{"compound": "MgCl2", "space_group": "Pnnm", "method": "r²SCAN+rVV10", "net spin moment [μB per atom]": 0.00}
{"compound": "K3CeF6", "space_group": "Fm-3m", "method": "r²SCAN+U", "remark": "the magnetic order is undecided", "net spin moment [μB per atom]": 0.10}
{"compound": "Cu2NbPN4", "space_group": "Pc", "method": "r²SCAN+rVV10", "net spin moment [μB per atom]": 0.00}
{"compound": "Mg5Au5Sn7", "space_group": "P3m1", "method": "r²SCAN", "net spin moment [μB per atom]": 0.00}